Calculated properties

Within r²SCAN, Ag2CO3 in P21/m is found to have a formation energy relative to the convex hull of 0.0 meV per atom, a cohesive energy E<sub>c</sub> of 4.50 eV atom⁻¹ and a D<sub>calc</sub> of 6.10 g cm⁻³. As measured, Ag2CO3 (P21/m) has a density of 6.077 g/cm³ (monoclinic, 293 K).